When YPtGa (space group Pnma) is calculated with r2SCAN, the states at the Fermi level per eV per atom of its element (Y 4d) is 0.58, the states at the Fermi level per eV per atom of its element (Pt 5d) is 0.22, the states at the Fermi level per eV per atom of its element (Ga 4s) is 0.042 and the states at the Fermi level per eV per atom of its element (Ga 4p) is 0.56.
We ran HSE06 on calcium borohydride (Ca(BH₄)₂) (space group P4₂/m, #84) and found that its calculated least direct gap is 6.75 eV and its calculated band gap with spin-orbit coupling is 6.57 eV.
We ran r2SCAN on ZnCaSrP₂ (space group Cmc2₁, #36) and found that its electron Frohlich coupling is 0.744, its electron polaron binding is 26 meV, its electron polaron mass is 0.41 m_e, its hole Frohlich coupling is 0.805, its hole polaron binding is 29 meV and its hole polaron mass is 0.52 m_e.
We ran r2SCAN on ZrAsSe (space group Immm, #71) and found that its lowest optical phonon at the zone centre (negative if imaginary) is 104.2 cm⁻¹.
We ran linear response in r2SCAN on LiPt7 (space group Fm-3m) and found that its electron-phonon coupling λ is 0.47.
We ran r2SCAN with spin–orbit coupling on electron transport in ScPSe₄ (space group P1̄, #2) (remark: The undoped crystal's own electrons and holes change the coefficient by 10 μV/K or more up to 10¹⁸ per cm³ at 900 K, and the second set's often at heavier doping and lower temperature too. Those values hang on the gap, and on giving electrons and holes the same relaxation time. r2SCAN usually makes a gap too narrow. HSE06 gives these bands a gap of 1.72 eV) and found that its highest power factor over relaxation time (300 K) is 7.3 ×10¹⁰ W/(m K² s), its highest power factor over relaxation time (600 K) is 15 ×10¹⁰ W/(m K² s) and its highest power factor over relaxation time (900 K) is 21 ×10¹⁰ W/(m K² s).
We ran r2SCAN on Y2Pt3InGa4 (space group P-4m2) and found that its interband ε2 (3 eV) is 10 and its interband ε2 (5 eV) is 7.4.
When Cu₄PtCa₂Ge₃ (space group P4̄m2, #115) is calculated with r2SCAN, the field gradient Vzz (Ca) is 0.50 ×10²¹ V/m², the field gradient's asymmetry (Ca) is 0.66, the quadrupole coupling size (Ca) is 0.494 MHz and the highest NQR line (Ca) is 0.101 MHz.
We ran RPA@r2SCAN on MgAg₂SiO₄ (space group C2/m, #12) and found that its formation energy is -1.90 eV/atom.
We ran r2SCAN on AlPt₅Nb (space group P4/mmm, #123) and found that its mean Bader basin volume (Nb) is 11.6 Å³, its mean Bader basin volume (Pt) is 19.0 Å³ and its mean Bader basin volume (Al) is 4.4 Å³.
We ran r2SCAN+rVV10 on F-43m ScPtSb(100) on Pm-3m BaSnO3(100) and found that its work of separation is 1.97 J/m², its shortest distance across is 1.97 Å and its interface dipole is 0.252 eV.
We ran r2SCAN+rVV10 on the Ni(111)/Al-terminated LiAlO₂(101) interface (remark: this method failed a lab check: a work of adhesion's change between two substrates) and found that its work of separation is 1.61 J/m², its work of adhesion (at most twice the metal's surface energy) is 1.61 J/m² and its contact angle is 110 degrees.
We ran HSE06 on Ti₂AlMg₂Lu₃O₁₂ (space group I4₁/acd, #142) and found that its calculated band gap is 4.84 eV.
We ran PBEsol on Sr2Li2HfSe5 (space group C2/m) (-1.5% biaxial strain in the (001) plane) (remark: without LO-TO splitting) and found that its highest zone-center phonon frequency is 435 cm-1.
We ran HSE06 on substitutional Mg on the Ga or In site at the In₀.₅Ga₀.₅As/InP(001) heterointerface (1.43×10¹⁴ per cm²) and found that its energy relative to the main interface site (in place of In, in the interior of InP) is 0.14 eV, its energy relative to the main interface site (in place of In, in the first atomic layer of InP) is 0.00 eV, its energy relative to the main interface site (in place of Ga, in the second atomic layer of In0.5Ga0.5As) is 0.01 eV and its energy relative to the main interface site (in place of Ga, in the interior of In0.5Ga0.5As) is -0.07 eV.
We ran PBEsol on Cu₃Pt (space group Pm3̄m, #221) and found that its density of states within about 0.4 eV of the Fermi level is 0.486 states/eV per atom.
We ran SCAN on Ti2FeRuAl4 (space group P-4m2) and found that its calculated band gap is 0.40 eV.
We ran r2SCAN+rVV10 on Fm-3m Pt(100) on R-3m NaHoS2(10-14) (remark: this method failed a lab check: work of separation) and found that its work of separation is 1.87 J/m².
We ran HSE06+D3(BJ) on a Te(Se)× center (site 7 of 7) in AlGa₇TeSe₇ (space group P3m1, #156) (48-atom cell) and found that its calculated widest gap near the Fermi level is 1.427 eV and its calculated gap between filled and empty levels is 1.427 eV.
When CrGaAsO₆ (space group P4₂nm, #102) is calculated with r2SCAN+U shifted to the HSE06 gap, the refractive index at 589 nm (across c) is 2.67 and the refractive index at 589 nm (along c) is 2.94.
When interstitial H in SiO2 (space group I-42d) (in the growth that favours it most) is calculated with r2SCAN with HSE06 band edges, the formation energy with Fermi level at valence band top (charge +1) is -1.82 eV, the formation energy with Fermi level at valence band top (charge 0) is 3.05 eV and the formation energy with Fermi level at valence band top (charge -1) is 8.14 eV.
When electron transport in Mg₃SnC₄O₁₂ (space group R32, #155) is calculated with r2SCAN with spin–orbit coupling, the highest power factor over relaxation time (300 K) is 6.3 ×10¹⁰ W/(m K² s), the highest power factor over relaxation time (600 K) is 14 ×10¹⁰ W/(m K² s) and the highest power factor over relaxation time (900 K) is 18 ×10¹⁰ W/(m K² s).
When ScNi4Si (space group Cmmm) is calculated with r2SCAN, the phonon energy below which half of the resistivity at 77 K lies is 16 meV.
When BaNd2In2O7 (space group P42/mnm) is calculated with r2SCAN, the electron mass (in the ab plane) is 0.35 m_e and the electron mass (along c) is 0.47 m_e.
When a Fe(Ag) center in Ag₄K₂S₃ (space group C2/m, #12) (site 4i at 0.49 0 0.62, in the growth that favours it most) is calculated with r2SCAN with HSE06 band edges (remark: further charges may be stable), the formation energy with Fermi level in mid gap is 0.99 eV.
We ran r2SCAN on ScZn3 (space group P63/mmc) and found that its formation energy is -0.33 eV/atom.
We ran r2SCAN+rVV10 on HfSc₅Sb₆ (space group C2/m, #12) and found that its shear modulus is 45.7 GPa, its Young's modulus is 115 GPa, its Poisson ratio is 0.25, its density is 6.31 g/cm³, its hydrostatic bulk modulus is 77.6 GPa and its universal anisotropy index is 1.1.
When Zn₂Sr₂As₃ (space group C2/m, #12) is calculated with r2SCAN, the vibrational free energy (50 K) is 24 meV/atom, the vibrational free energy (100 K) is 19 meV/atom, the vibrational free energy (200 K) is -4 meV/atom, the vibrational free energy (298 K) is -39 meV/atom, the vibrational free energy (600 K) is -189 meV/atom and the vibrational free energy (1000 K) is -447 meV/atom.
We ran vdW-DF-cx on InCaTe₂ (space group P3̄m1, #164) and found that its density is 5.53 g/cm³, its energy above competing phases is 37 meV/atom and its states at Fermi level is 0.34 per eV per atom.
We ran r2SCAN on HfNbInC (space group P63mc) and found that its bulk modulus is 157 GPa.
When a thin (110)-oriented layer of RhTa₄ (about 10 Å thick ({310} on the underlying cubic axes), with V for the outermost Ta) is calculated with HSE06 (remark: doubtful), the work function is 3.94 eV.
When hole transport in AlGaCu₂Se₂S₂ (space group C2, #5) is calculated with HSE06 with spin–orbit coupling, the Seebeck coefficient at 300 K (doping 1e+18 per cm³) is 524 μV/K, the Seebeck coefficient at 300 K (doping 1e+19 per cm³) is 332 μV/K, the Seebeck coefficient at 300 K (doping 1e+20 per cm³) is 174 μV/K and the Seebeck coefficient at 300 K (doping 1e+21 per cm³) is 77 μV/K.